First-principles data

crystal  space group  system  method  result
CeHfFe2H6  R-3m  -  r2SCAN meta-GGA  main component Vzz of the EFG tensor at Hf 16.4 ×10²¹ V/m²; Hf-site field-gradient asymmetry parameter 0.00; Hf NQCC (absolute value) 1340 MHz; highest Hf NQR frequency 287 MHz; main component Vzz of the EFG tensor at Fe 5.85 ×10²¹ V/m²; Fe-site field-gradient asymmetry parameter 0.00
CsCl-type TiRe(100) deposited on defect chalcopyrite ZnIn2Te4(100)  -  -  r²SCAN+rVV10  shortest distance across the interface 2.69 Å; interface dipole potential step ΔV -0.715 eV
DyNbO4  I41/a  interstitial Nb  r²SCAN with HSE06 band edges  no. of unpaired electrons for defect charge -1 0.00
CH6N8O5  P21/m, #11  -  r²SCAN+rVV10  NN H–O separation 0.97 Å; NN H–N separation 1.01 Å; N–N nearest-neighbor distance 1.12 Å; NN O–N separation 1.22 Å; NN C–N separation 1.31 Å